Calculated properties

A7 Sb; PW91; unit-cell volume (hexagonal axes): 191.2 Å³; number of atoms in the cell: 6
Tl2MnF6 in P42/mnm, no. 136; PBE+U; cell volume V (18 atoms): 313.9 Å³